{"formula": "DyNi4B4", "sg": "No. 166", "xc": "DFT (PBE)", "density [g/cm³]": 8.14, "energy above competing phases [meV/atom]": 27, "states at Fermi level [per eV per atom]": 0.32}
{"formula": "LiRh2Al", "sg": "No. 225", "xc": "r2SCAN meta-GGA", "density [g/cm³]": 7.87, "energy above competing phases [meV/atom]": 29, "cohesive energy [eV/atom]": 4.70, "states at Fermi level [per eV per atom]": 0.49}
{"formula": "GeSiO4", "sg": "No. 113", "case": "aluminum at the germanium position, 1 in 4", "xc": "MACE-MPA-0 (machine-learned potential)", "substitution energy [eV]": -2.52}
{"formula": "ScInN2", "sg": "No. 160", "xc": "DFT (PBEsol)", "lowest optical phonon at the zone centre (negative if imaginary) [cm⁻¹]": 106.1}